Calculated properties

Calculations on Be2 Ir1 (space group Cmcm, orthorhombic) with DFT-r2SCAN yield an average QTAIM atomic volume of Ir of 26.2 Å3 and an average QTAIM atomic volume of Be of 2.0 Å3.
With r²SCAN+D3(BJ), we obtain for HfVS2Se2 (space group P2/m) a length of lattice vector a of 5.988 Å, a b-axis lattice constant of 3.517 Å, a c-axis length of 6.088 Å, a mass per unit volume of 5.849 g cm⁻³, an average nearest-neighbour interatomic distance of 2.473 Å and an average distance d_avg from V to the 6 nearest atoms of 2.455 Å.
Calculations on the neutral point defect v_Ga in Cr1 Ga1 O6 Y2 (space group P2_1/c, monoclinic) with DFT-r2SCAN yield a vacancy-induced change in total magnetic moment of -3 Bohr magnetons.
Calculations on Si_i migration in cadmium telluride (net charge 0) with DFT-HSE06 yield a 3D migration barrier of 0.46 eV.